Simulation summary

- NpFe2 (Fd-3m): PET-OMat-S (machine-learned potential) unit-cell volume (Z = 8) 326.0 Å³, volume per atom 13.58 Å³
- rhombohedral Ba3TiS4O (R3m): MACE-MPA-0 (machine-learned potential) cell volume V (hexagonal axes) 812.4 Å³, number of formula units Z 3, volume per atom 30.09 Å³
- MgO: CHGNet 0.3.0 (machine-learned potential) unit-cell volume (8 atoms) 77.13 Å³
- CuPt-ordered GaAlAs2: MACE-MPA-0 (machine-learned potential) unit cell volume (hexagonal axes) 282.3 Å³, number of formula units Z 3, volume per atom 23.52 Å³
- monoclinic ordered W0.75Mo0.25Se1.5Te0.5 (Pm): PBE+D3(BJ) volume of the unit cell 252.5 Å³, number of atoms in the cell 12, volume per atom 21.04 Å³
- orthorhombic CuZn5S5Cl (Pmc2_1): r2SCAN+rVV10 unit-cell volume 466.1 Å³, number of atoms in the cell 24, volume per atom 19.42 Å³
- tetragonal HfMoN (P4/nmm): r²SCAN volume of the conventional unit cell (Z = 2) 78.85 Å³
- TaCoNi2 (Fmmm): GGA-PBEsol volume of the unit cell (16 atoms) 188.8 Å³
- rhombohedral BaSc2B2O7 (R32): MACE-MPA-0 (machine-learned potential) unit cell volume (hexagonal axes) 653.1 Å³, number of atoms in the cell 36
- orthorhombic ordered Cd0.25Zn0.75S0.5Se0.5 (Cmm2): PET-OMat-S (machine-learned potential) cell volume V (16 atoms) 372.8 Å³
- monoclinic Na2PuTe3 (C2/m): r2SCAN+rVV10 unit cell volume 761.5 Å³, number of formula units Z 4
- orthorhombic Mo3NiB3 (Cmcm): r²SCAN volume of the conventional unit cell 286.7 Å³, number of formula units Z 4
- trigonal Ca2SnTe3 (P-3m1): optB88-vdW unit cell volume (Z = 1) 198.9 Å³
- Zr4C2SbS (P-6m2): SevenNet-l3i5 (machine-learned potential) conventional cell volume 135.9 Å³, number of formula units Z 1
- tetragonal Co2Cu (P4/mmm): SevenNet-l3i5 (machine-learned potential) unit-cell volume (Z = 1) 41.92 Å³
- ZrRu2N3 (I4/mmm): GGA-PBE volume of the unit cell (12 atoms) 127.9 Å³